{"compound": "Cu₁₃Al₃", "space_group": "Amm2, #38", "method": "DFT (r2SCAN)", "theoretical E_gap [eV]": 0.00}
{"compound": "ordered Na₀.₅Li₁.₅ZrSe₃", "space_group": "C2, #5", "method": "hybrid DFT (HSE06)", "theoretical E_gap [eV]": 1.84}
{"compound": "MnPtSbO₆", "space_group": "C2/c, #15", "method": "hybrid DFT (HSE06)", "theoretical E_gap [eV]": 1.46}
{"compound": "chromium ditelluride", "space_group": "C2/m, #12", "method": "r²SCAN+rVV10", "theoretical E_gap [eV]": 0.00}